Calculations on InPd$_8$Te$_2$ (No. 12) with r2SCAN meta-GGA yield a r2SCAN plasma frequency of 3.93 eV, a r2SCAN square-wire resistivity ρ (w = 8 nm, T = 300 K) of 23.4 μΩ·cm, a phonon contribution to the resistivity at 77 K (Ziman formula, r2SCAN meta-GGA) of 4.21 μΩ·cm, a Drude transport lifetime τ$_{tr}$ at T = 300 K of 15.42 fs, a temperature coefficient of the phonon-limited resistivity at 300 K in r2SCAN of 0.346 % per K and a ρ$_{max}$/ρ$_{min}$ over crystal directions in r2SCAN of 3.83. With r2SCAN meta-GGA, we obtain for CuRuY (No. 74) a r2SCAN plasma frequency of 4.27 eV, a r2SCAN square-wire resistivity ρ (w = 8 nm, T = 300 K) of 22.0 μΩ·cm, a phonon contribution to the resistivity at 77 K (Ziman formula, r2SCAN meta-GGA) of 4.29 μΩ·cm, a r2SCAN Drude scattering time τ at 300 K of 10.7 fs, a phonon-limited (1/ρ)(dρ/dT) at T = 300 K of 0.356 % per K and a ρ$_{max}$/ρ$_{min}$ over crystal directions in r2SCAN of 2.32.